First-principles data

Within r²SCAN, Sm3NiGaS7 (P63) (for T = 300 K) is found to have a cubic anharmonic force as a percentage of the harmonic force at classical thermal displacements of 18, a Γ_4ph as a percentage of Γ_total for heat-carrying phonons of 5 and a percentage contribution of tunneling to thermal conductivity of 11.
Within r²SCAN, RbInCr2O8 (C2/m) is found to have a number of electrons in occupied 4p states per Rb atom of 6.0, a VBM-referenced center of mass of the occupied Rb 4p partial DOS of -7.87 eV, a number of electrons in occupied 5s states per In atom of 0.5, a VBM-referenced center of mass of the occupied In 5s partial DOS of -5.30 eV, a number of electrons in occupied 5p states per In atom of 0.6 and a VBM-referenced center of mass of the occupied In 5p partial DOS of -3.72 eV.
Within r²SCAN+U+rVV10, MoCl4 (P-31m) is found to have a cell volume per atom of 25.1 A^3/atom.
Within r²SCAN, TaAu5 (C2/m) is found to have a V_zz(Ta) of -10.9 ×10²¹ V/m², an EFG asymmetry parameter η at the Ta site of 0.79, a Ta quadrupolar coupling constant C_Q (absolute value) of 832 MHz and a position of the highest-frequency peak in the tantalum NQR spectrum of 166 MHz.
Within r²SCAN, Sc3Ag2Zn3 (P-62m) is found to have a crystal density of 5.99 g/cm^3.
Within r²SCAN, Zr4InPN2 (P-6m2) is found to have a V_zz(In) of -25.8 ×10²¹ V/m², an EFG asymmetry parameter η at the In site of 0.00, an In quadrupolar coupling constant C_Q (absolute value) of 482 MHz, a position of the highest-frequency peak in the indium NQR spectrum of 80.3 MHz, a V_zz(P) of -0.08 ×10²¹ V/m² and an EFG asymmetry parameter η at the P site of 0.00.
LaRhO3 (Cmcm) was studied in HSE06, where its calculated bandgap energy equals 2.48 eV. When LaRhO3 (Pnma) is measured, the band gap is 1.35 eV.
Within r²SCAN, Mn5Fe5Si2C2 (Cmcm) is found to have a Mn 3d partial density of states at the Fermi level per eV per Mn atom of 0.47, a Fe 3d partial density of states at the Fermi level per eV per Fe atom of 0.53, a Si 3p partial density of states at the Fermi level per eV per Si atom of 0.20 and a C 2p partial density of states at the Fermi level per eV per C atom of 0.20.
Within r²SCAN, La2Ni2Ga (C2/c) (remark: metallic, and in good metals electrons carry most of the heat) is found to have a B/G of 2.86, a longitudinal acoustic velocity of 3.86 km/s, a shear-wave speed c_s of 1.88 km/s, an average speed of sound of 2.11 km/s, a Debye temperature θ_D of 230 K and a minimum phonon thermal conductivity of 0.57 W/(m K).
Within r²SCAN, a VPt2/AlGaN2 (0001) Schottky junction is found to have an interface energy E_int of 1.80 J/m^2.
Within r²SCAN, BiO(IO3) (Pca21) is found to have a calculated direct band gap of 3.15 eV.
Sr2PtZn3Sn4 (P-4m2) was studied in r²SCAN, where its mean Bader atomic volume of strontium equals 20.3 Å³, its mean Bader atomic volume of platinum equals 27.8 Å³, its mean Bader atomic volume of zinc equals 19.5 Å³ and its mean Bader atomic volume of tin equals 28.3 Å³.